Li2CeS3 (C2/c, monoclinic) by r²SCAN -> stiffness matrix element C11 63.9 GPa, stiffness matrix element C12 29.5 GPa, stiffness matrix element C13 26.6 GPa, stiffness matrix element C22 80.0 GPa, stiffness matrix element C23 32.8 GPa, stiffness matrix element C33 98.2 GPa
Mg2HfIn3 (Cmmm, orthorhombic) by r²SCAN -> stiffness matrix element C11 123 GPa, stiffness matrix element C12 39.7 GPa, stiffness matrix element C13 46.7 GPa, stiffness matrix element C22 115 GPa, stiffness matrix element C23 50.6 GPa, stiffness matrix element C33 118 GPa
HfZr2Rh (Cmcm) by r²SCAN -> stiffness matrix element C11 167 GPa, stiffness matrix element C12 90.0 GPa, stiffness matrix element C13 90.5 GPa, stiffness matrix element C22 131 GPa, stiffness matrix element C23 98.2 GPa, stiffness matrix element C33 169 GPa
Mg8NiZn2 (C2/m, monoclinic) by r²SCAN -> stiffness matrix element C46 1.8 GPa
Cu2Co3O8 (P-1, triclinic) by r2SCAN+U -> stiffness matrix element C11 403 GPa, stiffness matrix element C12 141 GPa, stiffness matrix element C13 140 GPa, stiffness matrix element C22 281 GPa, stiffness matrix element C23 134 GPa, stiffness matrix element C33 388 GPa
Ca2RuGa3 (P63/mmc, hexagonal) by r²SCAN -> stiffness matrix element C11 116 GPa, stiffness matrix element C12 37.1 GPa, stiffness matrix element C13 50.6 GPa, stiffness matrix element C33 180 GPa, stiffness matrix element C44 56.6 GPa
SrCrF4 (C2/c, monoclinic) by r2SCAN+U -> stiffness matrix element C44 28.8 GPa, stiffness matrix element C55 8.2 GPa, stiffness matrix element C66 30.0 GPa, stiffness matrix element C15 2.9 GPa, stiffness matrix element C25 -4.0 GPa, stiffness matrix element C35 3.8 GPa
Y4Ni2AlGe4 (C2/m, monoclinic) by r²SCAN -> stiffness matrix element C46 6.9 GPa
AgMg2GaTe4 (I-42m, tetragonal) by r2SCAN+rVV10 and r2SCAN -> stiffness matrix element C11 55.5 GPa, stiffness matrix element C12 37.2 GPa, stiffness matrix element C13 37.2 GPa, stiffness matrix element C33 53.7 GPa, stiffness matrix element C44 19.7 GPa, stiffness matrix element C66 21.1 GPa
ZnAl2Se2S2 (C2, monoclinic) by r²SCAN -> stiffness matrix element C44 41.6 GPa, stiffness matrix element C55 18.4 GPa, stiffness matrix element C66 40.8 GPa, stiffness matrix element C15 -1.9 GPa, stiffness matrix element C25 -0.3 GPa, stiffness matrix element C35 0.4 GPa
Y4Co3Ga (Pmm2) by r²SCAN -> stiffness matrix element C11 85.8 GPa, stiffness matrix element C12 58.3 GPa, stiffness matrix element C13 55.8 GPa, stiffness matrix element C22 86.8 GPa, stiffness matrix element C23 49.2 GPa, stiffness matrix element C33 68.7 GPa
Sr3Ca2(PO4)3F (P1) by r²SCAN -> stiffness matrix element C45 -0.7 GPa, stiffness matrix element C46 0.0 GPa, stiffness matrix element C56 1.2 GPa
La6OsCl10 (P-1, triclinic) by r2SCAN+rVV10 -> stiffness matrix element C11 48.6 GPa, stiffness matrix element C12 12.6 GPa, stiffness matrix element C13 15.9 GPa, stiffness matrix element C22 49.8 GPa, stiffness matrix element C23 20.1 GPa, stiffness matrix element C33 47.4 GPa
ScZnGa4 (Immm) by r²SCAN -> stiffness matrix element C44 39.9 GPa, stiffness matrix element C55 45.9 GPa, stiffness matrix element C66 34.6 GPa
BaCu2Ge (P63/mmc, hexagonal) by r²SCAN -> stiffness matrix element C11 135 GPa, stiffness matrix element C12 52.9 GPa, stiffness matrix element C13 20.6 GPa, stiffness matrix element C33 94.4 GPa, stiffness matrix element C44 10.0 GPa
Mg8Cu2Au (C2/m) by r²SCAN -> stiffness matrix element C11 78.2 GPa, stiffness matrix element C12 28.9 GPa, stiffness matrix element C13 37.3 GPa, stiffness matrix element C22 101 GPa, stiffness matrix element C23 44.4 GPa, stiffness matrix element C33 102 GPa